{"compound": "Be11C4N2", "space_group": "P3m1", "method": "r2SCAN+rVV10", "total spin moment [μB/formula unit]": 0.00}
{"compound": "NiPt₂Rh", "space_group": "P3m1", "method": "DFT-PBEsol", "remark": "another spin order may be lower", "total spin moment [μB/formula unit]": 1.81}
{"compound": "LiV5Cu6O12", "space_group": "C2", "method": "PBE+U", "remark": "another spin order may be lower", "total spin moment [μB/formula unit]": 7.99}
{"compound": "Co3Pd5O8", "space_group": "R-3m", "method": "DFT-r2SCAN", "total spin moment [μB/formula unit]": 0.00}
{"compound": "TcFeLi₂O₆", "space_group": "R-3", "method": "r2SCAN+U", "total spin moment [μB/formula unit]": 0.00}
{"compound": "MnZrSi₂", "space_group": "Immm", "method": "DFT-r2SCAN", "total spin moment [μB/formula unit]": 0.00}
{"compound": "ZnMg₃Ca", "space_group": "P2₁/m", "method": "DFT-r2SCAN", "total spin moment [μB/formula unit]": 0.00}
{"compound": "Ni2ZrAl", "space_group": "Fm-3m", "method": "DFT-r2SCAN", "total spin moment [μB/formula unit]": 0.00}
{"compound": "Ga₃ZnCa₂", "space_group": "P-6m2", "method": "DFT-r2SCAN", "total spin moment [μB/formula unit]": 0.00}
{"compound": "Fe₂SrO₃", "space_group": "Cmmm", "method": "DFT-PBEsol", "remark": "another spin order may be lower", "total spin moment [μB/formula unit]": 5.71}
{"compound": "Ag2HfO3", "space_group": "C2/m", "method": "DFT-r2SCAN", "total spin moment [μB/formula unit]": 0.00}
{"compound": "Al₂NiCo₂Ru", "space_group": "P3m1", "method": "DFT-PBEsol", "remark": "another spin order may be lower", "total spin moment [μB/formula unit]": 1.81}